First-principles data

| Crystal | Symmetry | Case | Method | Remark | Result |
|---|---|---|---|---|---|
| Ba2WO5 | Pnma | - | r²SCAN | - | strongest infrared line 35 cm-1; strongest infrared line's intensity 2017 km/mol; total infrared intensity 8101 km/mol; highest polar longitudinal frequency 846 cm-1 |
| YP5O14 | C2/c | - | r²SCAN | - | mean Bader charge (Y) 2.44 e; mean Bader charge (P) 3.88 e; mean Bader charge (O) -1.56 e |
| PtNi2Cr | P4/mmm | - | r²SCAN | - | colour CIELAB (L*) 87; colour CIELAB (a*) -3; colour CIELAB (b*) 2; colour CIELAB (C*) 4 |
| Sn19In2Sr19O40 | C2 | - | HSE06+D3 | - | theoretical band gap 0.42 eV |
| RbMgBrCl2 | P4/mmm | - | r2SCAN+rVV10 shifted to the HSE06 gap | - | refractive index at 589 nm (across c) 1.74; refractive index at 589 nm (along c) 1.76 |
| Ba3Zr2S7 | I4/mmm | - | r2SCAN + spin-orbit coupling | The undoped crystal's own electrons and holes change the coefficient by 10 μV/K or more up to 10¹⁸ per cm³ at 600 K and up to 10¹⁹ at 900 K, and the second set's often at heavier doping and lower temperature too. Those values, of which some even have their sign reversed, hang on the gap, and on giving electrons and holes the same relaxation time. r2SCAN usually makes a gap too narrow. HSE06 gives these bands a gap of 1.24 eV | undoped conductivity over relaxation time (a, 600 K) 0.0074 ×10¹⁸ per Ω m s; undoped conductivity over relaxation time (a, 900 K) 0.18 ×10¹⁸ per Ω m s; undoped conductivity over relaxation time (c, 600 K) 0.00077 ×10¹⁸ per Ω m s; undoped conductivity over relaxation time (c, 900 K) 0.012 ×10¹⁸ per Ω m s |
| ordered BeGeAs1.5P0.5 | C2 | - | an optimally tuned hybrid (PBE-based, with a spin-orbit correction) | - | theoretical excess of the least direct gap over the band gap, by the optimally tuned hybrid 0.39 eV |
| Sn8WO40S7 | C2 | - | r2SCANh | - | formation energy -1.57 eV/atom |
| GeSiO4 | P3121 | Al on Ge's site | the study of a defect (r2SCAN, against HSE06's band edges, with one trapped carrier's self-interaction removed) | - | defect's formation energy in mid-gap, under the growth that favours it 0.58 eV |
| CuAsF6 | Fm-3m | - | r²SCAN | - | electrons per atom (filled shells, F 2p) 5.4; band centre from the Fermi level (filled shells, F 2p) -6.36 eV |
| Cu4HfSc5 | P4/mmm | Zr substitutional on Hf, 1 out of 4 | PET-OMat-S (machine-learned potential) | - | substitution energy -0.07 eV |
| Ga2MnI2Cl6 | C2/m | - | r2SCAN+U+rVV10 | - | sizes of spin moments (with spin-orbit coupling, Mn) 4.51 μB; net spin moment (with spin-orbit coupling) 5.00 μB per formula unit |